First-principles data

BaSr2Zn9 intermetallic (R-3m, #166) / r2SCAN / g(E_F): 0.44 per eV per atom
Sr3Pb3Cu3O8Cl (Pm) / r2SCAN+U+rVV10 / g(E_F): 0.057 per eV per atom